First-principles data

| Crystal | Space group | Case | Method | Remark | Result |
|---|---|---|---|---|---|
| Hf2ZrNi4As4 | Pm, monoclinic | - | r2SCAN | - | bulk elastic modulus 149 GPa |
| CdZnAsH | R-3m, rhombohedral | - | r2SCAN | - | electron effective mass 0.21 m0 |
| ordered AlP0.4Sb0.6 (100) surface | I-4m2, tetragonal | 8.3 Å thick film | PBEsol | - | surface IP 4.88 eV |
| YNi2Al3 | P6/mmm, hexagonal | - | r2SCAN | - | frequency of the highest phonon mode 393 cm^-1; phonon band center 224 cm^-1; Debye temperature from the mean phonon frequency 429 K; max. phononic bandgap width 0 cm^-1; zero-point energy (ZPE) 41.6 meV per atom; specific heat at constant volume at 298 K 0.468 J g⁻¹ K⁻¹ |
| zincblende Si0.5Ge0.5 | F-43m, cubic | O_{i}–Ga_{Si} complex, ordered alloy structure | HSE06 | - | total magnetisation (charge state -1) 0 μB |
| CsTlSnO3 | C2/c, monoclinic | - | r2SCAN shifted to the HSE06 gap | - | long-wavelength refractive index 1.97; high-frequency dielectric constant ε_∞ 3.89; refractive index at 589 nm 2.06; long-wavelength birefringence 0.148; birefringence at a wavelength of 589 nm 0.185; Abbe number 15 |
| Mg4SnSe6 | Cc | Sn on Mg's site, site 4a at 0.13 0.1 0.79 | r2SCAN+rVV10 with HSE06 band edges | further charges may be stable | emission FWHM at 300 K for electron capture in charge state +1 0.39 eV |
| Ba3In2O6(001) on top of MgSe(100) | - | - | r2SCAN+rVV10 | - | work per unit area to separate the interface into two free surfaces 0.87 J/m2; closest atomic contact across the interface 1.95 angstrom; interface dipole Δ -2.12 eV |
| Al0.54Hf0.36La0.1O1.68 glass | - | - | r2SCAN | a learned potential made the glass | static relative permittivity 14.601 |
| AgZn5 | Cmmm, orthorhombic | - | PET-OMAD-S (machine-learned potential) | - | lowest optical phonon frequency at Γ (imaginary shown as negative) 86.08 cm^-1 |
| Ba2S3 | I4_1md, tetragonal | - | G₀W₀@r2SCAN | - | calculated minimum direct G0W0 band gap without excitonic effects 3.37 eV |
| Re3B | Cmcm, orthorhombic | - | r2SCAN | - | bare plasma frequency ω_pl 5.06 eV; v_F,rms 4.65 ×10⁵ m/s; ρ·λ 9.70 ×10⁻¹⁶ Ω m²; ω_p,min 3.90 eV; ħω_p (max) 5.85 eV; ρ_0λ along the best axis 7.51 ×10⁻¹⁶ Ω m² |
| c-silicon | - | Zn_{Si}–Sn_{Si} complex | HSE06 | - | E_bind (Fermi energy at the valence band edge, positive means attraction) 0.43 eV; E_bind (Fermi energy at mid-gap, positive means attraction) 0.30 eV; E_bind (Fermi energy at the conduction band edge, positive means attraction) 0.00 eV; E_bind (neutral pair from neutral constituents, positive means attraction) 0.43 eV |
| BAs(110) on top of ScAlN2(110) [wurtzite (10-10)] | - | - | r2SCAN+rVV10 | - | work per unit area to separate the interface into two free surfaces 2.46 J/m2; closest atomic contact across the interface 1.54 angstrom; interface dipole Δ 2.96 eV |
| yttrium iodide | R-3, rhombohedral | - | HSE06 | - | calculated band gap E_g 3.67 eV |
| ZrW3B4 | Pmm2 | - | PBEsol | - | bulk elastic modulus 296 GPa |
| La2Mg2Zn15 | R-3m, rhombohedral | - | r2SCAN | - | width of the hyperbolic region 0.00 eV; average imaginary part of the interband relative permittivity (800–2500 nm) 54 |
| La2GeCl2 | P-3m1, trigonal | - | r2SCAN's bands fitted to HSE06's (with spin-orbit coupling) | - | E_g used (HSE06+SOC) 0.74 eV |
| Fe6Al2B | P-62m, hexagonal | - | r2SCAN | - | net spin moment 1.61 μB per atom |
| MgPd4Sb | C2/m, monoclinic | Vac_{Pd}^× (next to 3 Mg, 7 Pd and 2 Sb), 36-atom supercell | optB88-vdW | - | density of states within about 0.4 eV of the Fermi energy 0.381 states/eV per atom |
| La4ZnAl3 | P4/mmm, tetragonal | - | r2SCAN | - | C_abs/V of a small sphere in water (400–700 nm) 13 μm²/μm³; C_abs/V of a small sphere in water (700–1350 nm) 3.5 μm²/μm³ |
| CaMgSnO4 | Imma, orthorhombic | - | r2SCAN | - | static dielectric constant ε_0 8.9 |
| PbSn4SeTe4 | I4mm, tetragonal | - | HISS | - | average volume per atom 32.0 Å³ per atom |
| Th2IrTe | P6_3/mmc, hexagonal | - | r2SCAN+rVV10 | - | bulk elastic modulus 89 GPa |
| Ba2AgAu3Zn4 (001) surface | P-4m2, tetragonal | top layer half a layer of Ba, then Zn and, on the other side, top layer half a layer of Ba, then Au | r2SCAN | - | average surface formation energy 0.76 J/m2; mean tensile surface stress τ (in-plane average) 0.4 N/m |
| BaIr2Ga9 | P6/mmm | - | r2SCAN | - | average volume per atom 19.2 Å³ per atom |
| LaMgON | Pca21 | - | r2SCAN | - | highest longitudinal piezoelectric constant e 2.18 C/m²; largest longitudinal piezoelectric modulus d 25.0 pC/N; maximum piezoelectric strain constant in shear 31.6 pC/N; absolute value of the hydrostatic piezoelectric modulus d_h 1.3 pC/N; maximum longitudinal g coefficient 73.8 mV m/N; largest squared thickness coupling factor 9.4 % |
| B3N2P | I-4m2 | +1.5% biaxial strain in the (110) plane | PBEsol | - | lowest optical phonon frequency at Γ (imaginary shown as negative) 346.8 cm^-1 |
| ErMoO4F | P2_1/c, monoclinic | H_{i} | HSE06 | 4f levels left out | transition level ε(+/0) measured from the VBM 3.62 eV; transition level ε(+/0) measured down from the CBM 1.62 eV |
| HfTi2Se6 | P-31m, trigonal | ordering with P-31m symmetry, 33% of pairs unlike | r2SCAN+D3(BJ) | - | density of states within about 0.4 eV of the Fermi energy 0.237 states/eV per atom; ΔE relative to the P-31m ordered structure (67% unlike pairs) 1.665 meV per atom |
| Y2CrS4 | Pca2_1, orthorhombic | - | r2SCAN | - | 11 component of the elastic stiffness tensor in Voigt notation 112 GPa; 12 component of the elastic stiffness tensor in Voigt notation 47.8 GPa; 13 component of the elastic stiffness tensor in Voigt notation 55.4 GPa; 22 component of the elastic stiffness tensor in Voigt notation 137 GPa; 23 component of the elastic stiffness tensor in Voigt notation 42.4 GPa; 33 component of the elastic stiffness tensor in Voigt notation 141 GPa |
| Li2Nb2Rh2TlIn | P-4m2, tetragonal | - | r2SCAN+rVV10 | - | net spin moment 0.00 μB per atom |